First-principles data

formula & symmetry & system & theory & result \\
\hline
AgIrCu$_{2}$ & Pmmm & constrained to the Ru$_{2}$IrAg lattice & PBEsol & electron-phonon mass enhancement parameter λ 0.522; electron mean free path at 300 K 5.029 nm \\
Al$_{2}$Zn$_{10}$Ca & Fmmm & - & r²SCAN & V/N 15.7 Å³/atom \\